When Pb$_2$SeS in P$\bar{4}$m2 is calculated with DFT (LDA), the volume of the conventional unit cell is 142.4 Å³, the number of formula units Z is 1 and the volume per atom is 35.60 Å³. When RbKAuAs in P2$_1$/m is calculated with optB86b-vdW, the volume of the conventional unit cell (Z = 2) is 244.2 Å³. When PtAu$_2$Cu in Cmmm is calculated with DFT-PBEsol, the volume of the conventional unit cell (Z = 2) is 121.9 Å³. We ran r2SCAN+rVV10 on Zn5Sb2Br4 in I-4 and found that its volume of the conventional unit cell is 613.8 Å³, its number of atoms in the cell is 22 and its volume per atom is 27.90 Å³. When MnFe$_5$PtCo in Amm2 is calculated with GAM, the volume of the conventional unit cell (Z = 2) is 206.8 Å³. When ScYO3 in C2/m is calculated with optB88-vdW, the volume of the conventional unit cell (20 atoms) is 250.2 Å³. When Ge$_3$Si$_2$ in R3m is calculated with Tersoff (force field), the volume of the conventional unit cell (hexagonal axes) is 646.0 Å³, the number of formula units Z is 6 and the volume per atom is 21.53 Å³. We ran DFT-HSE06 on Sr$_2$CuPbTe$_4$ in P2/m and found that its volume of the conventional unit cell is 270.7 Å³, its number of atoms in the cell is 8 and its volume per atom is 33.83 Å³. When RuCo2TiSi8 in Pmmm is calculated with DFT-r2SCAN, the volume of the conventional unit cell (12 atoms) is 165.3 Å³. When NiH$_6$C$_4$O$_6$ in P2$_1$/c is calculated with r2SCAN+rVV10, the volume of the conventional unit cell (Z = 2) is 289.0 Å³ and the volume per atom is 8.500 Å³. We ran SevenNet-0 (machine-learned potential) on ordered Mg$_{0.5}$Cd$_{0.5}$S in P$\bar{4}$m2 and found that its volume of the conventional unit cell is 98.33 Å³ and its number of atoms in the cell is 4. When Li$_2$PtAl$_3$O$_6$ in R$\bar{3}$m is calculated with DFT-r2SCAN, the volume of the conventional unit cell (hexagonal axes) is 632.2 Å³ and the number of formula units Z is 6. We ran DFT-PBEsol on Ta$_4$Au in Fmmm and found that its volume of the conventional unit cell (Z = 4) is 348.7 Å³. When HfTiO4 in C2/c is calculated with DFT-r2SCAN, the volume of the conventional unit cell is 250.6 Å³ and the number of atoms in the cell is 24. When Sm$_2$SeF$_4$ in R$\bar{3}$m is calculated with DFT-r2SCAN, the volume of the conventional unit cell (hexagonal axes) is 319.8 Å³ and the number of formula units Z is 3. When Mo6Co7 in R-3m is calculated with DFT-PBE, the volume of the conventional unit cell (hexagonal axes, Z = 3) is 495.7 Å³ and the volume per atom is 12.71 Å³.